DFT results

RuH$_2$Cl$_6$ (space group C2/c) was studied in HSE06, where its theoretical min. direct gap equals 1.48 eV. BeLi$_2$GeS$_4$ (space group Pc) was studied in r²SCAN, where its formation energy from the elements equals -1.09 eV atom⁻¹. SrHgAsH (space group P3m1) was studied in MGGAC, where its harmonic mean of the directional hole effective masses equals 0.676 m_e. Rh$_3$Si (space group Pnma) was studied in r²SCAN, where its free-carrier plasma frequency equals 3.21 eV, its root-mean-square Fermi velocity equals 3.17 ×10⁵ m/s, its ρλ equals 16.2 ×10⁻¹⁶ Ω m², its minimum unscreened plasma frequency equals 2.78 eV, its largest intraband plasma frequency equals 3.92 eV and its resistivity scaling figure of merit ρλ for the best axis equals 11.4 ×10⁻¹⁶ Ω m².